[DFT (r2SCAN)] Li2Zr5S8 [C2/m]: unit-cell volume (Z = 2) = 565.2 Å³
[DFT (r2SCAN)] SrSbI [P4/nmm]: unit cell volume (Z = 2) = 207.3 Å³, volume per atom = 34.55 Å³
[PET-OMat-S (machine-learned potential)] InGa5P3SbAs2 [Pm]: conventional cell volume (12 atoms) = 290.0 Å³, volume per atom = 24.17 Å³
[MACE-MPA-0 (machine-learned potential)] BaSrScAsO6 [F-43m]: unit cell volume = 512.1 Å³, number of formula units Z = 4
[DFT (PBEsol)] Ga3N2Sb [R3]: volume of the conventional unit cell (hexagonal axes) = 630.0 Å³, number of formula units Z = 6
[DFT (r2SCAN)] SrYOs3Si3 [P4/nmm]: unit cell volume = 301.4 Å³, number of formula units Z = 2
[DFT (LDA)] Al8Se7S [P3m1]: conventional cell volume (16 atoms) = 377.4 Å³
[DFT (r2SCAN)] Sr2Pt2Ge [C2/c]: unit-cell volume = 468.4 Å³, number of atoms in the cell = 20
[DFT (PBEsol)] LaAlOSe2 [P4/nmm]: cell volume V (10 atoms) = 205.4 Å³, volume per atom = 20.54 Å³
[DFT (PBE)] HgZn2SeTe2 [P3m1]: conventional cell volume (6 atoms) = 176.7 Å³
[PET-OMat-S (machine-learned potential)] RuNiGe4 [R-3m]: volume of the unit cell (hexagonal axes) = 298.3 Å³, number of formula units Z = 3, volume per atom = 16.57 Å³
[DFT (PBEsol)] KNaMgTiO4 [I-4]: conventional cell volume (16 atoms) = 232.5 Å³